Computed values

r²SCAN+rVV10 predicts that triclinic C18H18ClNO (P-1, triclinic) has a ΔE(VB1–VB2) of 0.06 eV.
r2SCAN meta-GGA predicts that TaNi4P2 (P42/mnm) has a worst-axis ρ0λ of 16.8 ×10⁻¹⁶ Ω m².
r2SCAN meta-GGA gives CdI2-type TiCl2 a lattice parameter a of 3.612 Å and a cell length c of 6.143 Å. Experimentally, it has a = 3.561, c = 5.875 Å.
r²SCAN+rVV10 with HSE06 band edges gives the hexagonal Nb2GaC(0001)/hexagonal ZnO(10-10) interface (remark: this method failed a lab check: a barrier's change between two metals on one substrate) an n-SBH of -0.04 eV and a p-SBH of 2.56 eV.